Simulation summary

Task: estimate the DFT-LDA result for orthorhombic TaWN2 (space group Cmc2_1).
Answer: average DOS within approximately ±0.2 eV of the Fermi level 0.398 states/eV per atom

Task: estimate the r2SCAN meta-GGA result for orthorhombic IrCo2RuSi4 (space group Pmmm) (at a pressure of 10 GPa).
Answer: average DOS within approximately ±0.2 eV of the Fermi level 0.355 states/eV per atom

Task: estimate the DFT (PBEsol) result for tetragonal Co2CuAl (space group P4/mmm).
Answer: average DOS within approximately ±0.2 eV of the Fermi level 0.802 states/eV per atom, Fermi-surface average of v_F 2.229 10⁵ m/s, spin polarisation of the electronic states near the Fermi level -64.43 %, shear modulus (VRH average) 94.49 GPa, Young's modulus (Voigt–Reuss–Hill average) 244.5 GPa and elastic constant C11 378.6 GPa

Task: estimate the BEEF-vdW result for tetragonal CrMoPd8 (space group P4/m) (remark: not the ground state).
Answer: average DOS within approximately ±0.2 eV of the Fermi level 0.940 states/eV per atom, spin polarisation of the electronic states near the Fermi level 16.73 % and largest atomic spin magnetic moment 3.285 Bohr magnetons

Task: estimate the DFT (PBEsol) result for TiNbGa2 (space group P4/mmm).
Answer: average DOS within approximately ±0.2 eV of the Fermi level 0.504 states/eV per atom, Fermi-surface average of v_F 5.028 10⁵ m/s, shear modulus (VRH average) 61.38 GPa, Young's modulus (Voigt–Reuss–Hill average) 161.7 GPa, elastic constant C11 174.9 GPa and elastic constant C12 137.8 GPa

Q: What does DFT (PBEsol) give for monoclinic HfZrTiN2 (space group Cm)?
A: The average DOS within approximately ±0.2 eV of the Fermi level is 0.445 states/eV per atom.

Task: estimate the DFT-LDA result for CoCuP (space group F-43m) (on the lattice of CoCuAs).
Answer: average DOS within approximately ±0.2 eV of the Fermi level 0.887 states/eV per atom, Fermi-surface average of v_F 4.184 10⁵ m/s and largest atomic spin magnetic moment 0.000 Bohr magnetons

Task: estimate the HSE06 hybrid DFT result for tetragonal NbCu2 (space group I4/mmm).
Answer: average DOS within approximately ±0.2 eV of the Fermi level 0.654 states/eV per atom and Fermi-surface average of v_F 5.891 10⁵ m/s

Task: estimate the LDA (VWN) result for hexagonal rhenium ditelluride (space group P-6m2).
Answer: average DOS within approximately ±0.2 eV of the Fermi level 0.798 states/eV per atom

Q: What does DFT (PBEsol) give for the (001) surface of TiSiGe (space group P2/c) (4.2 Å film)?
A: The average DOS within approximately ±0.2 eV of the Fermi level is 0.510 states/eV per atom.

Q: What does DFT (PBEsol) give for tetragonal ordered Zr0.5Hf0.5Ru (space group P4/mmm)?
A: The average DOS within approximately ±0.2 eV of the Fermi level is 0.267 states/eV per atom, the Fermi-surface average of v_F is 5.312 10⁵ m/s, the shear modulus (VRH average) is 95.51 GPa, the Young's modulus (Voigt–Reuss–Hill average) is 248.2 GPa, the elastic constant C11 is 381.0 GPa and the elastic constant C12 is 118.5 GPa.

Task: estimate the DFT-LDA result for cubic MnGa (space group P2_13) (in the MnSi lattice).
Answer: average DOS within approximately ±0.2 eV of the Fermi level 0.812 states/eV per atom, spin polarisation of the electronic states near the Fermi level -20.94 % and largest atomic spin magnetic moment 2.062 Bohr magnetons